Computed values

When Sr2RhCu6Zn (space group No. 12) is calculated with DFT (r2SCAN), the first-neighbor distance r(Cu–Cu) is 2.41 Å, the dNN(Cu–Zn) is 2.44 Å, the dNN(Rh–Cu) is 2.51 Å and the dNN(Sr–Cu) is 3.08 Å.

When Cu2ZrIn (space group Fm-3m) is calculated with DFT (r2SCAN), the small-sphere absorption in water over the 400–700 nm range is 14 μm²/μm³ and the small-sphere absorption in water over the 700–1350 nm range is 7.2 μm²/μm³.